First-principles data

Compound, Space group, Theory, Remark, Total magnetic moment [μB/formula unit]
AcTiO₃, #221, DFT-r2SCAN, -, 0.00
NiAlAm₃S₇, #173, DFT-r2SCAN, -, 18.0
Al₃CrO₅(OH)₂, #9, r2SCAN+U, the magnetic order is undecided, 3.00
CsScO2, P63/mmc, r2SCAN+rVV10, -, 0.00
Ti₃Re₂Ag, #123, r2SCAN+rVV10, -, 0.00
Li₂CdSi, #216, DFT-r2SCAN, -, 0.00
PdP₃ (palladium triphosphide), #204, DFT-r2SCAN, -, 0.00
TiRu3B2, Amm2, DFT-r2SCAN, -, 0.00
L21 CuAuZn₂, -, DFT-r2SCAN, -, 0.00
GaAl(BO₃)₂, #148, DFT-r2SCAN, -, 0.00
Cu₂CoSe₃, #194, r2SCAN+rVV10, -, 0.00
Rb2VW3O12, Cm, DFT-r2SCAN, another spin order may be lower, 1.01
RbNaGa₂Te₄, #21, HSEsol, -, 0.00
Fe₂AlB₂ MAB phase, -, PBEsol+SOC, -, 2.36
Mn₃FeAl₄, #123, DFT-r2SCAN, -, 0.59
YLuCo2C2, Fmmm, DFT-r2SCAN, another spin order may be lower, 2.16
HfMn, #227, DFT-r2SCAN, -, 0.01
WV₂MoO₁₀, #81, DFT-HSE06, another spin order may be lower, 2.00
GaAl₄As₅, #156, r2SCAN+rVV10, -, 0.00
Ag₃Ga₄O₈, #166, DFT-r2SCAN, -, 0.00
CaPb2O3, Pnma, r2SCAN+rVV10, -, 0.00
BaIrRhO₆, #162, DFT-r2SCAN, -, 0.20
CaNd3Sc4Te8, R-3m, DFT-r2SCAN, 4f moments left out, 0.00
ZrW₂B₆, #166, DFT-r2SCAN, -, 0.00